{"formula": "Sc6Co2Cu", "sg": "Immm", "xc": "r2SCAN meta-GGA", "average atomic basin volume of scandium from Bader analysis [Å^3]": 14.6, "average atomic basin volume of cobalt from Bader analysis [Å^3]": 26.2, "average atomic basin volume of copper from Bader analysis [Å^3]": 31.6}
{"formula": "Ca₃Sb₄Sr₂", "sg": "No. 14", "case": "temp. 300 K", "xc": "r2SCAN+rVV10", "phonon thermal conductivity in the a direction inside one 100 nm grain [W m-1 K-1]": 0.68, "phonon thermal conductivity in the b direction inside one 100 nm grain [W m-1 K-1]": 0.71, "κ_L along c in a single 100 nm grain [W m-1 K-1]": 0.67}
{"formula": "Hf₂S₂Se₄Zr", "sg": "No. 12", "case": "nanosheet, 2-layer stack", "xc": "rVV10", "cleavage energy [J/m²]": 0.4}
{"formula": "Co₂InPr", "sg": "No. 51", "case": "(001) surface, top layer In, then Pr", "xc": "r2SCAN meta-GGA", "average surface stress (f_xx + f_yy)/2 (positive in tension) [N/m]": 0.8}